{"formula": "cubic ZrC", "xc": "r²SCAN0", "cell volume (Z = 4) [Å³]": 103.7}
{"formula": "GeSi2O6", "sg": "C222", "xc": "PBE+U", "unit cell volume (18 atoms) [Å³]": 268.1, "volume per atom [Å³]": 14.89}